DFT results

Pd₂Pt₂Cu in Immm
functional: r2SCAN
L* value: 87
color coordinate a*: 0.00
CIE 1976 b* coordinate: 5
CIELAB chroma C*: 5

MgZn₃S₄ in I-42m, aluminum at the magnesium position, under the most favorable growth conditions for the defect
functional: r2SCAN with HSE06 band edges
defect formation energy E^f for a mid-gap Fermi level: -0.47 eV

I4122 CdAs2(100) on F-43m InP(111)B
functional: r2SCAN+rVV10
work of separation W_sep: 1.05 J m-2
minimum interfacial distance: 2.35 angstrom
interface dipole (ID): -0.423 eV

Y₃Ni₂RhIn₃ in P-62m
functional: r2SCAN
elastic stiffness constant C11: 127 GPa
elastic stiffness constant C12: 84.8 GPa
elastic stiffness constant C13: 85.7 GPa
elastic stiffness constant C33: 101 GPa
elastic stiffness constant C44: 46.5 GPa

Pb2OF2 in P42/nmc
functional: G0W0 with spin-orbit coupling
calculated Eg: 4.65 eV

NdPS₄ in I4₁/acd
functional: HSE06
remark: 4f levels left out
calculated Eg: 3.30 eV

Tl₄PoCl₂ in I-42d
functional: r2SCAN+rVV10
energy above the ground-state hull: 22 meV per atom
cohesion energy: 2.84 eV per atom
density ρ: 8.11 g/cm³
formation energy E_f calculated with spin–orbit coupling (SOC): -0.690 eV per atom

YRhGa₅ in P4/mmm
functional: r2SCAN
g(EF): 0.26 per eV per atom

δ1-MoN
functional: r2SCAN
real permittivity ε′ at 633 nm: -6.2
imaginary part of the dielectric constant at a wavelength of 633 nm: 5.2

K₂Ta₄O₁₁ in R-3c
functional: r2SCAN
elastic stiffness constant C11: 244 GPa
elastic stiffness constant C12: 218 GPa
elastic stiffness constant C13: 102 GPa
elastic stiffness constant C33: 367 GPa
elastic stiffness constant C44: 111 GPa
elastic stiffness constant C14: -5.0 GPa

WMn₄Ru in F-43m
functional: r2SCAN
σ_abs/V for a small spherical nanoparticle in water at λ = 400–700 nm: 8.8 μm²/μm³
σ_abs/V for a small spherical nanoparticle in water at λ = 700–1350 nm: 2.5 μm²/μm³

Co₁₂Pt₄N₃ in I4/mmm
functional: r2SCAN
largest local moment: 2.05 μB
μ_0M_s: 1.26 T
abs((N_↑ − N_↓)/(N_↑ + N_↓)) at EF: 79 %
energy by which FM order is favored over the best competing order: 38 meV per magnetic atom

La10Sn4N3 in I4/mmm
functional: r2SCAN
g(EF): 0.66 per eV per atom

4H-SiC in P6₃mc, beryllium at the silicon position complexed with scandium at the silicon position
functional: HSE06
remark: Be_Si–Sc_Si can rearrange into a lower defect
binding energy of the complex for EF at midgap (energy cost of separating the pair): -0.33 eV
binding energy of the complex for EF at the CBM (energy cost of separating the pair): -0.81 eV
binding energy of the complex for neutral defects (energy cost of separating the pair): 1.00 eV

CrNpOS2 in C2/m
functional: r2SCAN
mean Bader atomic volume of chromium: 9.5 Å3
mean Bader atomic volume of neptunium: 18.3 Å3
mean Bader atomic volume of oxygen: 11.3 Å3
mean Bader atomic volume of sulfur: 21.9 Å3

La₄PtGa₁₂ in Im-3m
functional: r2SCAN
reflectance at 450 nm: 64 %
reflectance at 550 nm: 69 %
reflectance at 633 nm: 67 %
reflectance at 650 nm: 66 %